NaTaN2 (space group P2/c) by r2SCAN => unit cell volume (Z = 2) 95.52 Å³, volume per atom 11.94 Å³
Zn2GaO2N (space group Cmc21) by r2SCAN => unit cell volume (24 atoms) 279.6 Å³, volume per atom 11.65 Å³
TmTe2 (space group Pnnm) by r2SCAN => unit cell volume (12 atoms) 410.2 Å³, volume per atom 34.18 Å³
BaCdAsF (space group P4/nmm) by SevenNet-l3i5+D3(BJ) (machine-learned potential) => unit cell volume 185.9 Å³, number of atoms in the cell 8
AlB2 (space group P6/mmm) by HSE12 => unit cell volume (Z = 1) 25.19 Å³
In3Al3Sb2As4 (space group P3m1) by MS1 => unit cell volume 337.0 Å³, number of formula units Z 1
CuBiSCl2 (space group Cmcm) by MACE-MPA-0+D3(BJ) (machine-learned potential) => unit cell volume 429.0 Å³, number of formula units Z 4
ZrI2 (space group Pnma) by r²SCAN+rVV10 => unit cell volume (12 atoms) 387.5 Å³